First-principles data

[PBEsol] rock-salt RbF (space group Fm-3m): conventional cell volume = 176.5 Å³, number of atoms in the cell = 8
[MACE-MPA-0 (machine-learned potential)] Nd2Al2SiGe3 (space group #156): volume of the conventional unit cell = 175.2 Å³, number of atoms in the cell = 8